First-principles data

compound & symmetry & functional & result \\
\hline
RbPtP & P63/mmc & r2SCAN+rVV10 & unit cell volume (Z = 2) 150.2 Å³; volume per atom 25.04 Å³ \\
sillenite Bi12TiO20 & - & PBE & cell volume (Z = 2) 1111 Å³ \\
cubic AgP3 & Pm-3m, cubic & PBE & cell volume 65.21 Å³; number of atoms in the cell 4; volume per atom 16.30 Å³ \\
triclinic Be2ZnCd3Te6 & P1, triclinic & HISS & unit cell volume (12 atoms) 347.7 Å³ \\
monoclinic AlSCl & P21/m, monoclinic & LDA & unit cell volume 133.3 Å³; number of formula units Z 2 \\
EuY2Te4 & P2/m & r2SCAN+rVV10 & unit cell volume (Z = 1) 246.6 Å³ \\
rhombohedral Mn7(As3O6)2(OH)8 & R-3, rhombohedral & r2SCAN+U+rVV10 & cell volume (hexagonal axes) 1636 Å³; number of atoms in the cell 123 \\
orthorhombic La6NiZnSn & Immm, orthorhombic & r2SCAN & conventional cell volume 1106 Å³; number of formula units Z 4 \\
hexagonal Y3Pt8Ga6 & P-6m2, hexagonal & r2SCAN & cell volume 305.3 Å³; number of formula units Z 1; volume per atom 17.96 Å³ \\
tetragonal CsRbMg2As2 & P4mm, tetragonal & PET-MAD-S 1.6 (machine-learned potential) & unit cell volume 179.3 Å³; number of formula units Z 1; volume per atom 29.89 Å³ \\
monoclinic Au4ZnCdSi2Se8 & Pm, monoclinic & HSE06 & cell volume 416.5 Å³; number of atoms in the cell 16; volume per atom 26.03 Å³ \\
tetragonal TiAg5 & P4/mmm, tetragonal & PBEsol & unit cell volume 99.59 Å³; number of formula units Z 1 \\